Simulation summary

Ca₂IrAgN (space group P4/mmm) / DFT (r2SCAN) / states at the Fermi level: 0.37 per eV per atom
Ca3Ag2Au2 (space group Cmmm) / DFT (r2SCAN) / elastic constant (C44): 6.7 GPa / elastic constant (C55): 33.8 GPa / elastic constant (C66): 5.0 GPa
amorphous Ge₃Se₂S₅ / r²SCAN+rVV10 (remark: a learned potential made the glass; this method failed its lab check; its conductivities tend to be low) / Allen-Feldman thermal conductivity (100 K): 0.145 W/(m K) / Allen-Feldman thermal conductivity (150 K): 0.161 W/(m K) / Allen-Feldman thermal conductivity (200 K): 0.170 W/(m K) / Allen-Feldman thermal conductivity (250 K): 0.175 W/(m K) / Allen-Feldman thermal conductivity (400 K): 0.181 W/(m K) / Allen-Feldman thermal conductivity (500 K): 0.183 W/(m K)
TiVSb (space group Pmmn) / DFT (r2SCAN) / absorption of a small sphere in water (400 to 700 nm): 14 μm²/μm³ / absorption of a small sphere in water (700 to 1350 nm): 4.2 μm²/μm³